Ag1 Cl6 Cs2 Y1 (No. 225) by WC → unit cell volume 1159 Å³, number of formula units Z 4
Li1 N2 Ta1 (No. 122) by vdW-DF-C09 → unit cell volume (Z = 4) 208.3 Å³
Br1 Ga1 Sr2 (No. 11) by r²SCAN+rVV10 → volume of the conventional unit cell 252.2 Å³, number of atoms in the cell 8, volume per atom 31.52 Å³
Al4 Ga2 La1 Pd1 (No. 123) by mBEEF → unit cell volume 150.3 Å³, number of formula units Z 1
C15 CsBi2 by r²SCAN+rVV10 → conventional cell volume (Z = 8) 909.4 Å³
Ca2Ge (Pnma) by PBEsol → volume of the unit cell 323.6 Å³, number of atoms in the cell 12, volume per atom 26.97 Å³
Bi4 Mo12 Rb1 W30 (No. 69) by r2SCAN → conventional cell volume 3388 Å³, number of atoms in the cell 188
Ga2Al3N4P (I-4m2) by PBEsol → unit cell volume (Z = 2) 244.3 Å³
Cu1 I4 Na3 (No. 166) by PBE → cell volume V (hexagonal axes, 24 atoms) 755.0 Å³
Cu1 Rh1 (No. 187) by PW91 → conventional cell volume 26.78 Å³, number of formula units Z 1, volume per atom 13.39 Å³
YPd5Te (P4/mmm) by HISS → volume of the conventional unit cell 127.3 Å³, number of atoms in the cell 7
B2 N1 Sb1 (No. 115) by r2SCAN → cell volume V 47.98 Å³, number of atoms in the cell 4
In1 N4 Sc2 Y1 (No. 10) by LDA → volume of the conventional unit cell (Z = 1) 95.51 Å³
BaPd2Bi2 (P4/mmm) by rev-vdW-DF2 → cell volume 143.9 Å³, number of formula units Z 1, volume per atom 28.78 Å³
Se1 Te1 Tl1 Y1 (No. 11) by r²SCAN+rVV10 → volume of the conventional unit cell (8 atoms) 250.2 Å³
Hf2 Mo1 O7 (No. 11) by r²SCAN+rVV10 → cell volume V 307.0 Å³, number of atoms in the cell 20, volume per atom 15.35 Å³
A15 Cr3Ir by rVV10 → cell volume (Z = 2) 103.5 Å³
sodium tantalate (NaTaO3) (No. 161) by r2SCAN → conventional cell volume (hexagonal axes) 355.0 Å³, number of formula units Z 6
Al2 Co1 Pd3 Pt3 (No. 8) by r2SCAN → volume of the unit cell (18 atoms) 257.8 Å³
In2Al2SbAs2P (Pmm2) by PBE → unit cell volume (8 atoms) 216.8 Å³
tricopper silicide (Cu3Si) (No. 59) by r2SCAN → conventional cell volume (8 atoms) 93.04 Å³, volume per atom 11.63 Å³
H3 Hf1 Ti1 (No. 67) by r2SCAN → volume of the conventional unit cell (Z = 4) 185.2 Å³
Ni1 Ru4 Y5 (No. 123) by r2SCAN → cell volume V 194.4 Å³, number of formula units Z 1
Ag1 Al3 Ni1 Pt1 (No. 99) by PBEsol → volume of the unit cell (6 atoms) 83.90 Å³